Simulation summary

AgNi(SO4)F (P-1) was studied in r2SCAN+U, where its fluorine electric field gradient (V_zz) equals 9.25 ×10²¹ V/m² and its η_Q(F) equals 0.73. C17H17ClN2O3 (P-1) was studied in r2SCAN+rVV10, where its chlorine electric field gradient (V_zz) equals 37.6 ×10²¹ V/m², its η_Q(Cl) equals 0.01, its Cl NQCC (absolute value) equals 74.3 MHz and its highest nuclear quadrupole resonance frequency of chlorine equals 37.1 MHz. Mn(SeO3)2 (P21/c) was studied in r2SCAN+U, where its manganese electric field gradient (V_zz) equals 0.63 ×10²¹ V/m², its η_Q(Mn) equals 0.87, its Mn NQCC (absolute value) equals 5.00 MHz, its highest nuclear quadrupole resonance frequency of manganese equals 1.35 MHz, its selenium electric field gradient (V_zz) equals -34.2 ×10²¹ V/m² and its η_Q(Se) equals 0.09. BaSb2Cl12 (P1) was studied in r2SCAN+rVV10, where its barium electric field gradient (V_zz) equals -7.34 ×10²¹ V/m², its η_Q(Ba) equals 0.50, its Ba NQCC (absolute value) equals 41.9 MHz and its highest nuclear quadrupole resonance frequency of barium equals 21.8 MHz. Within r2SCAN+rVV10, C5H5AgClN5O4 (P-1) is found to have a silver electric field gradient (V_zz) of -22.1 ×10²¹ V/m², a η_Q(Ag) of 0.17, a chlorine electric field gradient (V_zz) of 0.60 ×10²¹ V/m², a η_Q(Cl) of 0.09, a Cl NQCC (absolute value) of 1.18 MHz and a highest nuclear quadrupole resonance frequency of chlorine of 0.590 MHz. Within r2SCAN+rVV10, RbSrSbS4 (P21/m) is found to have a rubidium electric field gradient (V_zz) of 1.91 ×10²¹ V/m², a η_Q(Rb) of 0.25, a Rb NQCC (absolute value) of 6.17 MHz, a highest nuclear quadrupole resonance frequency of rubidium of 3.12 MHz, a strontium electric field gradient (V_zz) of 3.59 ×10²¹ V/m² and a η_Q(Sr) of 0.89. RbSrRu2O8 (C2/m) was studied in r2SCAN meta-GGA, where its rubidium electric field gradient (V_zz) equals -6.87 ×10²¹ V/m², its η_Q(Rb) equals 0.24, its Rb NQCC (absolute value) equals 22.2 MHz, its highest nuclear quadrupole resonance frequency of rubidium equals 11.2 MHz, its strontium electric field gradient (V_zz) equals -8.00 ×10²¹ V/m² and its η_Q(Sr) equals 0.03. Within r2SCAN meta-GGA, Y2MgNi4Sn3 (P-4m2) is found to have an yttrium electric field gradient (V_zz) of 2.14 ×10²¹ V/m², a η_Q(Y) of 0.70, a magnesium electric field gradient (V_zz) of 0.22 ×10²¹ V/m², a η_Q(Mg) of 0.00, a Mg NQCC (absolute value) of 1.04 MHz and a highest nuclear quadrupole resonance frequency of magnesium of 0.313 MHz.